Calculated properties

Si(001)/MoSi2(110) heterointerface with As atoms occupying Si sites, 0.56×10¹⁴/cm² | r2SCAN meta-GGA (remark: an idealized interface; this method failed its lab check) | change in n-type Schottky barrier height (doped − undoped): -0.03 eV